DFT results

Within Eliashberg theory (on r2SCAN's linear response, with PBEsol's spin-orbit correction), TaWGe in Ima2 (spin-orbit: if heavy) is found to have a clean-limit coherence length (r2SCAN, with any SOC correction) of 79 nm, a relative spread of the superconducting gap over the Fermi surface (r2SCAN, with any SOC correction) of 31 % and a λ⟨ω²⟩ (r2SCAN, with any SOC correction) of 155 meV².